Computed values

Cs2BaZnF6 (cesium barium zinc fluoride) (space group Fm-3m, #225)
functional: r2SCAN meta-GGA
E above hull: 38 meV atom⁻¹
cohesive energy: 4.22 eV/atom
crystallographic density Dx: 5.01 g/cc

SRO (space group C2/m, #12)
functional: r2SCAN meta-GGA
E above hull: 131 meV atom⁻¹
cohesive energy: 5.24 eV/atom
crystallographic density Dx: 6.13 g/cc
lab value: SrRuO3 (orthorhombic perovskite, Pnma): density 6518 kg/m³, or 6.518 g/cm³